We ran DFT-PBEsol on Ca3Sb2 (P-3m1) and found that its electron effective mass is 0.43 m_e.
When hexagonal InGaO3 (P63/mmc) (+3% uniaxial strain along [0001], other dimensions held) is calculated with DFT-PBEsol, the electron effective mass is 0.18 m_e.
When antifluorite Li2S (Fm-3m, cubic) is calculated with MS2, the calculated smallest direct gap is 5.023 eV.
When TaAcBa2O6 (I4/m, tetragonal) is calculated with DFT-r2SCAN, the volume is 16.8 Å³/atom.
We ran DFT-r2SCAN on CdNa2S2 (Ibam, orthorhombic) and found that its density is 3.12 g/cm³, its energy above competing phases is 43 meV/atom and its cohesive energy is 2.90 eV/atom.
We ran PET-OMat-S (machine-learned potential) on NbTaMo2 (Cmmm) and found that its lowest optical phonon at the zone centre (negative if imaginary) is 84.21 cm⁻¹.
We ran PET-OMAD-S (machine-learned potential) on tetragonal LiH2N ([001], [110] shear strain component = +1.5%) and found that its energy relative to the unstrained cell is 0.053 meV/atom and its shear stress is 0.185 GPa.
When Li2Mg2In (R3m) is calculated with DFT-r2SCAN, the density is 2.99 g/cm³, the energy above competing phases is 28 meV/atom and the states at Fermi level is 0.25 per eV per atom.
When NaCl-type ScC is calculated with r2SCAN+rVV10, the density is 3.72 g/cm³, the energy above competing phases is 341 meV/atom, the cohesive energy is 6.24 eV/atom and the states at Fermi level is 0.67 per eV per atom. Experiment gives it a density of 3.59 g/cm³.
When FeMnSr2O4 (I-42m, tetragonal) is calculated with r2SCAN+U+rVV10, the volume is 13.9 Å³/atom.
We ran HSE06@PBE on neutral indium on the gallium site (site 2 of 2) in Ga5InAs6 (P31m, trigonal) (36-atom simulation cell) and found that its calculated widest gap near the Fermi level is 0.922 eV and its calculated gap between filled and empty levels is 0.922 eV.
When SnHfO4 (Pmn21, orthorhombic) is calculated with DFT-HSE06, the calculated least direct gap is 4.18 eV.